Computed values

rhombohedral molybdenum trioxide in R3c by r2SCAN => cell volume V (hexagonal axes, Z = 6) 323.3 Å³
trigonal copper(I) iodide in P3m1 by PET-OMAD-S+D3(BJ) (machine-learned potential) => cell volume V 282.0 Å³, number of atoms in the cell 12
trigonal Ge3Sn in P3m1 by PBE+D3(BJ) => cell volume V 210.3 Å³, number of formula units Z 2
tetragonal CaO4Sr in I422 by vdW-DF2 => cell volume V 163.7 Å³, number of formula units Z 2, volume per atom 13.64 Å³
KTP-type rubidium titanyl phosphate by PBE0 => cell volume V (Z = 8) 892.8 Å³, volume per atom 13.95 Å³
ScTaB4 in P6/mmm by r2SCAN+SOC => cell volume V 56.59 Å³, number of atoms in the cell 6
monoclinic CF7N in Pc by r2SCAN+rVV10 => cell volume V 230.4 Å³, number of formula units Z 2
orthorhombic Ge5Si3W4 in Imm2 by vdW-DF3-opt1 => cell volume V (24 atoms) 346.3 Å³, volume per atom 14.43 Å³